First-principles data

Q: What does r²SCAN give for In2Pt3PdY2 [P3m1]?
A: The ρλ along the worst axis is 19.4 ×10⁻¹⁶ Ω m².